First-principles data

Within PET-OMAD-S+D3(BJ) (machine-learned potential), Ca2CdIBr5 (Cm) is found to have a volume of the conventional unit cell of 534.9 Å³ and a number of formula units Z of 2.

CdTaNi2 (P4/mmm) was studied in PET-OMat-S (machine-learned potential), where its unit-cell volume (4 atoms) equals 60.85 Å³ and its volume per atom equals 15.21 Å³.

wurtzite indium antimonide (P6_3mc) was studied in r²SCAN+rVV10, where its conventional cell volume equals 139.1 Å³ and its number of formula units Z equals 2.

Within DFT (r2SCAN), CsPt (P6_3/mmc) is found to have a unit cell volume (4 atoms) of 147.1 Å³.

Within DFT (r2SCAN), ν-europium borate is found to have a unit cell volume (20 atoms) of 236.8 Å³.

Cs2BiGaBr6 (Fm-3m) was studied in rev-vdW-DF2, where its cell volume (Z = 4) equals 1522 Å³.

bismuth niobate (BiNbO4) (Pbcn) was studied in DFT (PBEsol), where its unit cell volume (Z = 4) equals 337.0 Å³.

KNaSb2O4 (C2) was studied in DFT (r2SCAN), where its unit-cell volume equals 291.4 Å³, its number of formula units Z equals 2 and its volume per atom equals 18.21 Å³.

Within optB88-vdW, NbMoSe2Te2 (P3m1) is found to have a unit cell volume (6 atoms) of 147.3 Å³ and a volume per atom of 24.55 Å³.

HfRuGa (P-62m) was studied in DFT (r2SCAN), where its unit cell volume equals 148.3 Å³ and its number of formula units Z equals 3.

Within HSE06+D3, AlNOF4 (P2_1) is found to have a conventional cell volume of 158.6 Å³ and a number of atoms in the cell of 14.

Cs2AgInBrCl5 (I4mm) was studied in DFT (PBEsol), where its volume of the conventional unit cell equals 574.7 Å³, its number of atoms in the cell equals 20 and its volume per atom equals 28.74 Å³.

Mg5Be2B13 (R-3m) was studied in DFT (PBE), where its volume of the unit cell (hexagonal axes, Z = 3) equals 537.6 Å³.

Within DFT (r2SCAN), Ni2CuAl4 (R-3m) is found to have a cell volume V (hexagonal axes, Z = 3) of 311.2 Å³.

Fe2CoSn (F-43m) was studied in DFT (r2SCAN), where its unit cell volume (16 atoms) equals 214.1 Å³.

Cs2ReCl4F2 (C2/m) was studied in r²SCAN+rVV10, where its unit cell volume equals 467.5 Å³ and its number of atoms in the cell equals 18.

LiCrAs (P4/nmm) was studied in DFT (PBE), where its unit cell volume (6 atoms) equals 92.76 Å³ and its volume per atom equals 15.46 Å³.

TaNb (P21/m) was studied in DFT (r2SCAN), where its volume of the unit cell equals 72.16 Å³ and its number of formula units Z equals 2.

Within rVV10, GeSb4STe6 (P-3m1) is found to have a volume of the conventional unit cell of 382.1 Å³, a number of atoms in the cell of 12 and a volume per atom of 31.84 Å³.

Ho2Mo2C3 (C2/m) was studied in DFT (r2SCAN), where its unit cell volume (14 atoms) equals 204.3 Å³.

Within DFT (PBE), Zr2B2H3 (R-3m) is found to have a conventional cell volume (hexagonal axes) of 175.1 Å³ and a number of atoms in the cell of 21.

Si5C (I-4m2) was studied in DFT (PBEsol), where its conventional cell volume equals 196.0 Å³ and its number of formula units Z equals 2.

Li2GeS2 (P2_1/m) was studied in DFT (r2SCAN), where its volume of the unit cell (10 atoms) equals 199.6 Å³.

Within PET-OMat-S (machine-learned potential), CZTS (Cu2ZnSnS4) (C2) is found to have a unit cell volume (16 atoms) of 325.5 Å³.

Within PET-MAD-S 1.6+D3(BJ) (machine-learned potential), C5FeO5 (C2/c) is found to have a volume of the conventional unit cell (Z = 4) of 661.8 Å³.

Within DFT (r2SCAN), MoMn2Pd9 (P4/mmm) is found to have a cell volume V (12 atoms) of 178.6 Å³.

Within PBE+D3(BJ), Mo2S3Se (P-3m1) is found to have a volume of the conventional unit cell of 214.1 Å³ and a number of formula units Z of 2.

CoCuAl (F-43m) was studied in DFT (PBEsol), where its conventional cell volume (12 atoms) equals 163.2 Å³.

Within DFT (PBEsol), Li2AlGaTe4 (Pc) is found to have a unit-cell volume (16 atoms) of 472.4 Å³.

Within DFT (r2SCAN), NH4Cu2Mg2Cl7 (Pc) is found to have a unit-cell volume of 597.4 Å³ and a number of atoms in the cell of 32.

Eu2HoTaO6 (P21/c) was studied in DFT (r2SCAN), where its volume of the unit cell (20 atoms) equals 276.0 Å³.

CsAlC2S3O3 (P1) was studied in DFT (r2SCAN), where its cell volume V (Z = 1) equals 185.8 Å³.